Computed values

r2SCAN+rVV10 run on hexagonal NiSb(10-10)/TaN(11-20) [P-6m2] junction finished: work of separation (WoS) = 2.66 J m⁻², shortest nearest-neighbor distance across the interface = 2.29 Å, work function difference (NiSb minus TaN) = 0.03 eV